Computed values

Compound, Symmetry, Method, Remark, Energy relative to the Immm ordering [meV atom⁻¹]
MgZnLa₂In₂, "Cmcm, orthorhombic", SCAN+rVV10, doubtful: it includes the strain energy of another functional's geometry, 16.62